Simulation summary

[HSE06 hybrid DFT] tetragonal Ge2 La2 Mg1 (No. 127), neutral V_Mg defect, supercell size: 30 atoms: N(E) within ~0.4 eV of E_F = 0.353 states/eV per atom
[r2SCAN meta-GGA] Sc5Hf3N8 (R-3m), B substituting for N (next to 3 Hf and 3 Sc), 1 in 16: N(E) within ~0.4 eV of E_F = 0.163 states/eV per atom
[r2SCAN+SOC] hexagonal C2 P1 Sb1 Sc4 (No. 187), Sn_Sb defect, on 1 of 4 sublattice sites: N(E) within ~0.4 eV of E_F = 0.208 states/eV per atom
[r2SCAN meta-GGA] V3TaNb2C6 (P-1), W substituting for Nb, 1 in 4: N(E) within ~0.4 eV of E_F = 0.420 states/eV per atom
[DFT (PBEsol)] monoclinic O7 Si2 Ti2 (No. 12), using the Sc2Si2O7 cell parameters: N(E) within ~0.4 eV of E_F = 0.504 states/eV per atom, spin polarization P close to the Fermi level = 94.20 %, max. atomic spin moment m_s = 0.799 μ_B
[DFT-LDA] orthorhombic Ag2 Cd1 S2 Si1 Te2 (No. 42): N(E) within ~0.4 eV of E_F = 0.079 states/eV per atom, maximum phonon frequency at Γ (simulation cell) = 450.9 cm-1
[HSE12s] triclinic Mo2 Nb2 S5 Se3 (No. 1): N(E) within ~0.4 eV of E_F = 0.400 states/eV per atom
[DFT (PBEsol)] Zr2Ta2MoC5 (Cm), Nb substituting for Ta (site 1 of 2), 1 in 6: N(E) within ~0.4 eV of E_F = 0.304 states/eV per atom